[r2SCAN] TaRhB3 [Cmcm]: real part of the dielectric function at 633 nm = 4.4, optical dielectric constant (imaginary part, 633 nm) = 24
[r2SCAN] Cu2Pt2La3Si4 [Immm]: real part of the dielectric function at 633 nm = 1.3, optical dielectric constant (imaginary part, 633 nm) = 11
[r2SCAN] Au2MgCa2 [C2/m]: real part of the dielectric function at 633 nm = -13, optical dielectric constant (imaginary part, 633 nm) = 9.6
[r2SCAN] Zn4PdIr2 [I4/mmm]: real part of the dielectric function at 633 nm = -2.7, optical dielectric constant (imaginary part, 633 nm) = 16
[r2SCAN] Sc3Pd2Ga4 [C2/m]: real part of the dielectric function at 633 nm = -2.5, optical dielectric constant (imaginary part, 633 nm) = 17
[r2SCAN] TaPd4Zn5 [P4/mmm]: real part of the dielectric function at 633 nm = -7.6, optical dielectric constant (imaginary part, 633 nm) = 16
[r2SCAN] Pt4Ba2Ge3Sb [P-4m2]: real part of the dielectric function at 633 nm = -4.8, optical dielectric constant (imaginary part, 633 nm) = 20
[r2SCAN] Pt6ZrY5 [Immm]: real part of the dielectric function at 633 nm = -3.0, optical dielectric constant (imaginary part, 633 nm) = 12
[r2SCAN] Y2Ru3Zn [R-3m]: real part of the dielectric function at 633 nm = -7.6, optical dielectric constant (imaginary part, 633 nm) = 24
[r²SCAN+U] Rh4Cu3YO12 [Im-3]: real part of the dielectric function at 633 nm = 15, optical dielectric constant (imaginary part, 633 nm) = 5.6
[r2SCAN] Al16Co7Sc6 [Fm-3m]: real part of the dielectric function at 633 nm = 5.0, optical dielectric constant (imaginary part, 633 nm) = 17
[r2SCAN] PtCo2Ti6 [Immm]: real part of the dielectric function at 633 nm = 3.0, optical dielectric constant (imaginary part, 633 nm) = 28
[r2SCAN] Ca2PtGe [P21/m]: real part of the dielectric function at 633 nm = -0.95, optical dielectric constant (imaginary part, 633 nm) = 9.5
[r2SCAN] Ga2Pd8P [P4/mmm]: real part of the dielectric function at 633 nm = -8.1, optical dielectric constant (imaginary part, 633 nm) = 30
[r2SCAN] Ga2NiPr [Cmmm]: real part of the dielectric function at 633 nm = -2.0, optical dielectric constant (imaginary part, 633 nm) = 13
[r²SCAN+rVV10] TaSbS4 [P2/m]: real part of the dielectric function at 633 nm = -2.0, optical dielectric constant (imaginary part, 633 nm) = 7.0
[r2SCAN] Sn4Ag3CaSr2 [P-4m2]: real part of the dielectric function at 633 nm = -0.65, optical dielectric constant (imaginary part, 633 nm) = 16
[r2SCAN] ZrFe4B4 [P42/nmc]: real part of the dielectric function at 633 nm = 5.4, optical dielectric constant (imaginary part, 633 nm) = 25
[r2SCAN] VW2Mo [Fm-3m]: real part of the dielectric function at 633 nm = 0.67, optical dielectric constant (imaginary part, 633 nm) = 26
[r2SCAN] CoMgGe [P4/nmm]: real part of the dielectric function at 633 nm = -2.0, optical dielectric constant (imaginary part, 633 nm) = 12
[r²SCAN+U] NiTlAtO6 [P312]: real part of the dielectric function at 633 nm = 5.9, optical dielectric constant (imaginary part, 633 nm) = 2.9
[r²SCAN+rVV10] AgSr3N [Pm-3m]: real part of the dielectric function at 633 nm = 2.2, optical dielectric constant (imaginary part, 633 nm) = 3.6
[r2SCAN] IrNb2Si2 [P4/mbm]: real part of the dielectric function at 633 nm = 13, optical dielectric constant (imaginary part, 633 nm) = 21
[r2SCAN] Sn3Ir2Ca2 [C2/m]: real part of the dielectric function at 633 nm = 3.9, optical dielectric constant (imaginary part, 633 nm) = 15
[r2SCAN] Pt5IrRh6 [Immm]: real part of the dielectric function at 633 nm = -31, optical dielectric constant (imaginary part, 633 nm) = 28
[r2SCAN] PtZrP [P-6m2]: real part of the dielectric function at 633 nm = 13, optical dielectric constant (imaginary part, 633 nm) = 18
[r2SCAN] Mg5La [Cmmm]: real part of the dielectric function at 633 nm = -16, optical dielectric constant (imaginary part, 633 nm) = 23
[r2SCAN] GaCaN [P4/nmm]: real part of the dielectric function at 633 nm = 1.6, optical dielectric constant (imaginary part, 633 nm) = 4.1
[r²SCAN+rVV10] TaTi2Te6 [C2/m]: real part of the dielectric function at 633 nm = 3.7, optical dielectric constant (imaginary part, 633 nm) = 6.6
[r2SCAN] Pd3Ge [Pnma]: real part of the dielectric function at 633 nm = -3.6, optical dielectric constant (imaginary part, 633 nm) = 23
[r2SCAN] SnPdSr [Pnma]: real part of the dielectric function at 633 nm = -1.4, optical dielectric constant (imaginary part, 633 nm) = 11
[r2SCAN] Al2InNi9 [P4/mmm]: real part of the dielectric function at 633 nm = -13, optical dielectric constant (imaginary part, 633 nm) = 23